Crystal, Space group, Method, Remark, Formation energy per atom [eV per atom], lab value
antifluorite Li2S, Fm-3m, BEEF-vdW, -, -1.4, formation enthalpy = -441.4 kJ/mol (298.15 K)
NaAuHPS₄, "P1, No. 1", optPBE-vdW, -, -0.5, -
BaIn₄Sn₃, "P4/mmm, No. 123", r2SCAN meta-GGA, -, -0.2, -
FeCoNi₂, "P4/mmm, No. 123", r2SCAN meta-GGA, -, -0.1, -
Nb₂N₃, "P4₂/nmc, No. 137", r2SCAN meta-GGA, -, -1.1, -
Ba2CoCl6, P21/c, r2SCAN+U+rVV10, -, -2.3, -
Tl₂Ga₂S₂TeSe, "Pm, No. 6", r2SCAN meta-GGA, doubtful: it relaxed to a cell whose proportions differ from the given one's by over 8%, -0.4, -
TiSe₂Br₂, "C2/m, No. 12", r2SCAN+D3(BJ), -, -1.1, -
MgAu₆Zn₁₂, "R3̄, No. 148", r2SCAN meta-GGA, -, -0.2, -
Sc₂MnAg, "P4/mmm, No. 123", SevenNet-0 (machine-learned potential), -, -0.2, -
Ba₂LaNbO₆, "C2/m, No. 12", rev-vdW-DF2, -, -3.3, -
CaMg₄Pd₅, "P4/mmm, No. 123", r2SCAN meta-GGA, -, -0.7, -
LiBaB₉O₁₅, "R3̄c, No. 167", HSE06 hybrid DFT, -, -2.6, -
Sc₂MoO₆, "P3̄1m, No. 162", r2SCAN meta-GGA, -, -2.9, -
rocksalt PbSe, "Fm3̄m, No. 225", "PET-OMATPES (a learned potential that was trained on r2SCAN), at its own relaxed structure and not DFT's", -, -0.7, "formation enthalpy = -99.5 kJ/mol (298.15 K, recalculated from 473-573 K data, electrochemical cell)"
BaMg₂ZnGa, "I4mm, No. 107", HSE06 hybrid DFT, -, -0.2, -
Cr₃CAs, "Cmcm, No. 63", r2SCAN meta-GGA, -, -0.1, -
InGa₂Te₃, "C2/m, No. 12", optPBE-vdW, -, -0.3, -
AgAuCuZn, Pmmm, GGA-PBEsol, -, -0.1, -
HoCoNiB₂, "I4̄m2, No. 119", GGA-PBEsol, -, -0.6, -
Sr4Te3I2, C2/m, r2SCAN+rVV10, -, -2.0, -
Fe₃Rh₂Ir₆, "P1̄, No. 2", r2SCAN meta-GGA, -, -0.1, -
Rb₂BaSrCl₆, "P2₁/c, No. 14", r2SCAN+rVV10, -, -2.7, -
Be₆PdPtTe₈, "Pmm2, No. 25", r2SCAN+rVV10, -, -0.4, -
SrPt₂CuGa₄, "R3̄m, No. 166", r2SCAN meta-GGA, -, -0.6, -
HgSnBiP, I212121, GGA-PBEsol, -, 0.1, -
Ca₃IrC₄, "C2/m, No. 12", optB88-vdW, doubtful: it includes the strain energy of another functional's geometry, -0.3, -
Ba₂Pd₄Si₃, "Cmce, No. 64", r2SCAN meta-GGA, -, -0.6, -
Ba₂CaNbS₆, "C2/m, No. 12", GGA-PBEsol, -, -1.5, -
Sr2Pd3AgGa4, P-4m2, r2SCAN meta-GGA, -, -0.6, -
ordered Hg₀.₆Zn₀.₄S, "Cm, No. 8", AM05, -, -0.6, -
ordered Hf₀.₅Zr₀.₅Os, "P4/mmm, No. 123", r2SCAN meta-GGA, -, -0.7, -